compound & space group & case & functional & remark & result \\
\hline
cubic GaAs(100)/orthorhombic AlInN$_2$(100) [wurtzite (11-20)] & - & - & r2SCAN+rVV10 with HSE06 band edges & - & valence band offset (film relative to the substrate) 1.03 eV; conduction band offset (film relative to the substrate) -0.18 eV \\
Pb$_4$Zr$_3$TiO$_{12}$ & Cm & (010) facet, top layer a half-occupied layer of Pb$_2$Zr$_2$O$_2$, then O & DFT (r2SCAN) & - & theoretical E$_{gap}$ at the surface 3.22 eV \\
RhTaO$_4$ & I4$_1$md & - & DFT (r2SCAN) & - & average phonon frequency of the Rh atoms 251 cm^-1; average phonon frequency of the Ta atoms 164 cm^-1; average phonon frequency of the O atoms 484 cm^-1 \\
Ca$_2$Rh$_3$ZnGa$_4$ & P$\bar{4}$m2 & - & DFT (r2SCAN) & - & interband contribution to ε$_2$ at 3 eV 9.0; interband contribution to ε$_2$ at 5 eV 4.8 \\
tetragonal MnIr(101)/monoclinic La$_2$Si$_2$O$_7$(001) stack & - & - & r2SCAN+rVV10 with HSE06 band edges & this method failed a lab check: a barrier's change between two metals on one substrate & n-type SBH 3.05 eV; p-type SBH 3.90 eV \\
LiCrSi2O6 & P21/c & - & r2SCAN+U & - & shortest Si–O distance 1.59 Å; shortest Cr–O distance 1.92 Å; shortest Li–O distance 2.04 Å \\
rhombohedral BaTiF$_6$(01$\bar{1}$2)/rhombohedral InBO$_3$(10$\bar{1}$4) junction & - & - & r2SCAN+rVV10 & - & work of separation 0.93 J/m²; shortest interatomic distance across the interface 2.13 Å; interface dipole potential -0.13 eV \\
KCuF$_2$ & R$\bar{3}$m & - & DFT (PBEsol) & - & formation energy per atom -1.87 eV/atom \\
ordered Hf$_{0.6}$Ti$_{0.4}$N & I4/mmm & neutral H in an interstitial position, 50 atoms/cell & MS-PBEl & - & density of states within about 0.4 eV of the Fermi energy 0.377 states/eV per atom \\
Ba$_9$Sc$_2$Hf$_6$O$_{23}$F$_2$ & I4/mmm & - & DFT (r2SCAN) & - & formation energy per atom -3.65 eV/atom \\
TiRu3RhAl3 & Amm2 & - & DFT (r2SCAN) & - & density of states within about 0.2 eV of the Fermi energy 0.442 states/eV per atom \\
V$_2$OF$_5$ & P1 & - & r2SCAN+U & - & conduction-band effective mass 13.00 m₀ \\
BeCN$_2$ & I$\bar{4}$m2 & - & DFT (r2SCAN) & - & hydrostatic pressure coefficient of the energy gap -22.5 meV/GPa; theoretical ∂E$_g$/∂(ln V) 2.51 eV; theoretical volume deformation potential of the minimum direct band gap 3.61 eV; bulk modulus 111 GPa \\
Ti$_6$O & P$\bar{3}$1m & - & DFT (r2SCAN) & without LO-TO splitting & ω$_{max}$(Γ) 502 cm^-1 \\
BaMg$_4$Sn$_8$ & I4/mmm & - & DFT (r2SCAN) & - & modulus of rigidity (G) 5.3 GPa; Young's modulus of elasticity 15.3 GPa; Poisson's ratio (μ) 0.44; volumetric mass density 5.66 g cm⁻³; bulk modulus 43.8 GPa; universal anisotropy index (5G_V/G$_R$ + K$_V$/K$_R$ − 6) 2.2 \\
CoPtPdCu & F$\bar{4}$3m & - & MACE-MPA-0 (machine-learned potential) & - & wavenumber of the lowest-lying optical phonon at the Brillouin zone centre (negative if imaginary) 119.8 cm^-1 \\
HgCN2 & I-42d & - & DFT (r2SCAN) & - & wavenumber of the lowest-lying optical phonon at the Brillouin zone centre (negative if imaginary) 22.66 cm^-1 \\
Tl$_4$Sm$_3$ErS$_8$ & R$\bar{3}$m & - & r2SCAN+rVV10 & - & in-plane (ab) hole effective mass 0.55 m₀; effective hole mass along the crystallographic c axis 0.21 m₀ \\
MgIn$_3$Sn & P2$_1$/c & - & DFT (r2SCAN) & - & number of 5s electrons per indium atom in filled states 1.3; centre of gravity of the occupied In 5s states with respect to the Fermi energy -4.98 eV; number of 5p electrons per indium atom in filled states 2.0; centre of gravity of the occupied In 5p states with respect to the Fermi energy -3.41 eV; number of 5s electrons per tin atom in filled states 1.6; centre of gravity of the occupied Sn 5s states with respect to the Fermi energy -6.77 eV \\
Zr7Ti2O9 & P-62m & - & r2SCAN+U & - & modulus of rigidity (G) 126 GPa; Young's modulus of elasticity 317 GPa \\
C$_{16}$H$_{30}$CrO$_4$P$_2$ & P$\bar{1}$ & - & hybrid DFT (HSE06) & - & theoretical min. direct gap 4.37 eV; bandgap calculated with spin–orbit coupling (SOC) 4.36 eV \\
Nb$_3$Cr$_8$Si$_8$ & Pnma & - & hybrid DFT (HSE06) & - & theoretical band gap 0.00 eV \\
C$_7$H$_7$CuNO$_6$ & C2/c & - & r2SCAN+rVV10 & - & magnetic moment per atom 0.05 μB per atom \\
VNi2Rh5 & Fmm2 & - & DFT (r2SCAN) & - & shortest V–Rh distance 2.56 Å; nearest-neighbour Rh–Rh distance 2.59 Å; shortest V–Ni distance 2.59 Å \\